First-principles data

crystal, symmetry, method, remark, result
orthorhombic Sr2MgAs2, "Cmc21, #36", r2SCAN+rVV10, -, theoretical lowest direct bandgap 1.68 eV
trigonal TlMgUCl6, "P-31c, #163", HSE, -, theoretical lowest direct bandgap 3.10 eV
monoclinic Al(OH)2I·2H2O, "C2/c, #15", HSE, -, theoretical lowest direct bandgap 5.53 eV; theoretical energy gap including spin-orbit interaction 5.26 eV; theoretical lowest direct bandgap including spin-orbit interaction 5.26 eV
monoclinic PrAsO3, "P21/c, #14", HSE, 4f levels left out, theoretical lowest direct bandgap 4.57 eV
triclinic Zn(AsF6)2, "P-1, #2", r2SCAN+rVV10, -, theoretical lowest direct bandgap 5.49 eV
Pr3HfAs2F7, P63/mmc, HSE, 4f levels left out, theoretical lowest direct bandgap 1.35 eV
triclinic Cd2(BO3)(OH)·H2O, "P1, #1", HSE, -, theoretical lowest direct bandgap 4.22 eV; theoretical energy gap including spin-orbit interaction 3.56 eV
tetragonal K3Zn2Cl2F5, "I4/mmm, #139", HSE, -, theoretical lowest direct bandgap 6.04 eV; theoretical energy gap including spin-orbit interaction 6.03 eV